Calculated properties

- Sb [Im-3m]: DFT-PBE volume of the unit cell (2 atoms) 55.85 Å³
- Ir₈Si [#139]: DFT-PBEsol unit-cell volume 250.3 Å³, number of atoms in the cell 18
- HfZr₆TiN₈ [#10]: DFT (r2SCAN) cell volume 187.3 Å³, number of formula units Z 1
- α-Sr₂VO₄: DFT-PBEsol unit-cell volume 178.7 Å³, number of atoms in the cell 14